r2SCAN+rVV10 predicts that AgAlTe2(101)/ZnAs(001) has a work of separation of 0.607 J/m², a shortest distance across of 2.53 Å and an interface dipole of -0.0247 eV.

r2SCAN+rVV10 gives Ta2N(10-10)/KYS2(10-14) (remark: this method failed a lab check: work of separation) a work of separation of 1.46 J/m².

r2SCAN+rVV10 gives Cu(001) bonded to baddeleyite-structured HfO2(−111) (remark: this method failed a lab check: a work of adhesion's change between two substrates) a work of separation of 1.09 J/m², a work of adhesion (at most twice the metal's surface energy) of 1.09 J/m² and a contact angle of 117 degrees.

r2SCAN+rVV10 gives As2Se3(010)/SrS(100) a work of separation of 0.352 J/m², a shortest distance across of 3.01 Å and an interface dipole of 0.532 eV.